DFT results

Q: What does PBEsol give for Be2Zn3SSe4 [I-4m2]?
A: The unit cell volume is 389.2 Å³, the number of atoms in the cell is 20 and the volume per atom is 19.46 Å³.

Task: estimate the LDA result for MoSe₂ (molybdenum diselenide) [C2/m].
Answer: unit cell volume (Z = 4) 236.3 Å³

Task: estimate the MACE-MPA-0 (machine-learned potential) result for Sc₂InN₃ [C2/m].
Answer: unit cell volume 286.4 Å³ and number of atoms in the cell 24

Task: estimate the BLYP result for rocksalt tin telluride [Fm-3m].
Answer: unit cell volume 287.0 Å³ and number of atoms in the cell 8

Q: What does r2SCAN give for wurtzite gallium arsenide [P6₃mc]?
A: The unit cell volume (4 atoms) is 90.99 Å³.

Q: What does PET-OMat-S+D3(BJ) (machine-learned potential) give for BaAu2Te2 [I4/mmm]?
A: The unit cell volume is 276.7 Å³ and the number of atoms in the cell is 10.

Task: estimate the LDA result for GdLaO3 [P3m1].
Answer: unit cell volume (Z = 1) 72.61 Å³

Q: What does vdW-DF-cx give for SiTe₂ (silicon ditelluride) [P-3m1]?
A: The unit cell volume (Z = 1) is 80.37 Å³ and the volume per atom is 26.79 Å³.